DFT results

full-Heusler Fe2GeTi (space group Fm-3m, no. 225) was studied in r2SCAN, where its heat capacity C_v at 50 K equals 7.6 J/(mol K), its heat capacity C_v at 100 K equals 39.2 J/(mol K), its heat capacity C_v at 200 K equals 76.0 J/(mol K), its heat capacity C_v at 298 K equals 88.0 J/(mol K), its heat capacity C_v at 600 K equals 96.8 J/(mol K) and its heat capacity C_v at 1000 K equals 98.8 J/(mol K). tetragonal B2Fe4MnP (space group I4/mcm, no. 140) was studied in r2SCAN, where its energy above the convex hull equals 38 meV per atom, its E_coh per atom equals 5.03 eV/atom, its DOS(E_F) equals 0.58 per eV per atom, its bare linear specific-heat coefficient γ_b equals 10.88 mJ/(mol K²) and its mass per unit volume equals 7.05 g/cm3. orthorhombic O7RuY3 (space group C2221, no. 20) was studied in r2SCAN, where its vibrational entropy at 50 K equals 13 J/(mol K), its vibrational entropy at 100 K equals 53 J/(mol K), its vibrational entropy at 200 K equals 143 J/(mol K), its vibrational entropy at 298 K equals 220 J/(mol K), its vibrational entropy at 600 K equals 387 J/(mol K) and its vibrational entropy at 1000 K equals 522 J/(mol K). monoclinic B8O (space group Pm, no. 6) was studied in r2SCAN, where its heat capacity C_v at 50 K equals 0.9 J/(mol K), its heat capacity C_v at 100 K equals 9.0 J/(mol K), its heat capacity C_v at 200 K equals 47.7 J/(mol K), its heat capacity C_v at 298 K equals 92.7 J/(mol K), its heat capacity C_v at 600 K equals 171.9 J/(mol K) and its heat capacity C_v at 1000 K equals 202.5 J/(mol K). Within r2SCAN, tetragonal BrHSr (space group P4/nmm, no. 129) is found to have a heat capacity C_v at 50 K of 25.8 J/(mol K), a heat capacity C_v at 100 K of 41.4 J/(mol K), a heat capacity C_v at 200 K of 49.8 J/(mol K), a heat capacity C_v at 298 K of 56.1 J/(mol K), a heat capacity C_v at 600 K of 67.5 J/(mol K) and a heat capacity C_v at 1000 K of 71.7 J/(mol K). triclinic Br8Ce2Cu (space group P1, no. 1) was studied in r²SCAN+rVV10, where its energy above the convex hull equals 39 meV per atom, its E_coh per atom equals 3.91 eV/atom, its DOS(E_F) equals 0.79 per eV per atom, its bare linear specific-heat coefficient γ_b equals 20.6 mJ/(mol K²) and its mass per unit volume equals 4.93 g/cm3. tetragonal Ca2Ge3PdPt4 (space group P-4m2, no. 115) was studied in r2SCAN, where its energy above the convex hull equals 50 meV per atom, its E_coh per atom equals 5.05 eV/atom, its DOS(E_F) equals 0.43 per eV per atom, its bare linear specific-heat coefficient γ_b equals 10.0 mJ/(mol K²), its mass per unit volume equals 10.64 g/cm3 and its spin-orbit-corrected formation energy per atom equals -0.766 eV/atom. Ca2Pt4InSn3 (space group P-4m2) was studied in r2SCAN, where its energy above the convex hull equals 53 meV per atom, its E_coh per atom equals 4.70 eV/atom, its DOS(E_F) equals 0.47 per eV per atom, its bare linear specific-heat coefficient γ_b equals 11.0 mJ/(mol K²), its mass per unit volume equals 9.94 g/cm3 and its spin-orbit-corrected formation energy per atom equals -0.769 eV/atom. tetragonal Al5Cr2Hf (space group I4/mmm, no. 139) was studied in r2SCAN, where its energy above the convex hull equals 55 meV per atom, its E_coh per atom equals 4.19 eV/atom, its DOS(E_F) equals 0.41 per eV per atom, its bare linear specific-heat coefficient γ_b equals 7.84 mJ/(mol K²), its mass per unit volume equals 5.53 g/cm3 and its spin-orbit-corrected formation energy per atom equals -0.280 eV/atom. orthorhombic Cu2InLa (space group Pmma, no. 51) was studied in r2SCAN, where its energy above the convex hull equals 35 meV per atom, its E_coh per atom equals 3.86 eV/atom, its DOS(E_F) equals 0.73 per eV per atom, its bare linear specific-heat coefficient γ_b equals 6.92 mJ/(mol K²) and its mass per unit volume equals 7.64 g/cm3. Ni2Al3 with Sb substituted for 6 of the 12 Al atoms was studied in r2SCAN (remark: it fails the test of stability), where its volume change on formation from the elements equals -7.59 %, its formation enthalpy ΔH_f equals -0.321 eV/atom and its reaction energy for formation from competing phases equals 0.15 eV/atom. Within PBEsol+DMFT, trigonal C4Nb2SiTa (space group P3m1, no. 156) (P3m1-ordered, unlike-pair fraction 40%) is found to have an electronic heat capacity coefficient of 10.448 mJ/(mol K²). Within r²SCAN+U, rhombohedral Co3MgNiO8 (space group R-3m, no. 166) is found to have a vibrational entropy at 50 K of 6 J/(mol K), a vibrational entropy at 100 K of 34 J/(mol K), a vibrational entropy at 200 K of 112 J/(mol K), a vibrational entropy at 298 K of 191 J/(mol K), a vibrational entropy at 600 K of 380 J/(mol K) and a vibrational entropy at 1000 K of 536 J/(mol K). TiIr (space group P4/mmm) was studied in PBEsol+DMFT, where its electronic heat capacity coefficient equals 5.682 mJ/(mol K²). rhombohedral ordered Y2AgIn0.5Ga0.5 (space group R-3m, no. 166) was studied in r2SCAN, where its energy above the convex hull equals 10 meV per atom, its E_coh per atom equals 3.94 eV/atom, its DOS(E_F) equals 0.59 per eV per atom, its bare linear specific-heat coefficient γ_b equals 5.52 mJ/(mol K²) and its mass per unit volume equals 6.43 g/cm3. tetragonal AsGa (space group P42/mnm, no. 136) was studied in r²SCAN+rVV10, where its vibrational entropy at 50 K equals 8.0 J/(mol K), its vibrational entropy at 100 K equals 23.0 J/(mol K), its vibrational entropy at 200 K equals 48.4 J/(mol K), its vibrational entropy at 298 K equals 66.4 J/(mol K), its vibrational entropy at 600 K equals 99.8 J/(mol K) and its vibrational entropy at 1000 K equals 125.0 J/(mol K). Experiment gives AsGa (zincblende, F-43m) a standard entropy of 63 J/(mol K) (298 K). monoclinic C2OSc6 (space group C2/m, no. 12) was studied in r2SCAN, where its energy above the convex hull equals 29 meV per atom, its E_coh per atom equals 5.81 eV/atom, its DOS(E_F) equals 0.55 per eV per atom, its bare linear specific-heat coefficient γ_b equals 11.61 mJ/(mol K²) and its mass per unit volume equals 3.41 g/cm3. Within r²SCAN+U, pyrophanite (MnO3Ti) (space group R-3, no. 148) is found to have a vibrational entropy at 50 K of 3.5 J/(mol K), a vibrational entropy at 100 K of 18.0 J/(mol K), a vibrational entropy at 200 K of 55.5 J/(mol K), a vibrational entropy at 298 K of 90.0 J/(mol K), a vibrational entropy at 600 K of 165.0 J/(mol K) and a vibrational entropy at 1000 K of 226.0 J/(mol K). Experiment gives it a standard entropy of 104.9 J/(mol K) (pyrophanite, 298.15 K). Within r2SCAN, ScPd4CuGa2 (space group P4/mmm) is found to have an energy above the convex hull of 44 meV per atom, an E_coh per atom of 4.41 eV/atom, a DOS(E_F) of 0.46 per eV per atom, a bare linear specific-heat coefficient γ_b of 8.64 mJ/(mol K²) and a mass per unit volume of 9.45 g/cm3. Fe3Pd4 (space group C2/m) was studied in r2SCAN, where its energy above the convex hull equals 34 meV per atom, its E_coh per atom equals 4.45 eV/atom, its DOS(E_F) equals 0.53 per eV per atom, its bare linear specific-heat coefficient γ_b equals 8.68 mJ/(mol K²) and its mass per unit volume equals 10.09 g/cm3. Within r²SCAN+rVV10, GeAsS (space group Pnna) is found to have a vibrational entropy at 50 K of 12.3 J/(mol K), a vibrational entropy at 100 K of 33.0 J/(mol K), a vibrational entropy at 200 K of 68.7 J/(mol K), a vibrational entropy at 298 K of 94.5 J/(mol K), a vibrational entropy at 600 K of 144.0 J/(mol K) and a vibrational entropy at 1000 K of 181.5 J/(mol K). tetragonal Cu4S4Ti (space group I-42m, no. 121) (element: Cu) was studied in harmonic phonons in HSE06 (as a correction to r²SCAN's), where its upper-to-lower edge frequency ratio of the lowest phonon band gap (HSE06, 1 if no gap) equals 1.14, its ZPE (HSE06) equals 38.2 meV per atom, its vibrational contribution to the entropy at T = 298 K at the HSE06 level equals 279.0 J/(mol K), its C_V (298 K, harmonic, HSE06) equals 203.4 J/(mol K), its centroid of the Cu partial vibrational density of states (VDOS) in HSE06 equals 117 cm-1 and its average Cu force constant calculated with the HSE06 hybrid functional equals 63 N/m. Within r2SCAN, monoclinic Ba5Pd2Zn5 (space group C2/m, no. 12) is found to have an energy above the convex hull of 57 meV per atom, an E_coh per atom of 2.47 eV/atom, a DOS(E_F) of 0.69 per eV per atom, a bare linear specific-heat coefficient γ_b of 19.4 mJ/(mol K²) and a mass per unit volume of 5.38 g/cm3. cubic GaMnNbRu (space group F-43m, no. 216) was studied in PBEsol+DMFT, where its electronic heat capacity coefficient equals 24.468 mJ/(mol K²).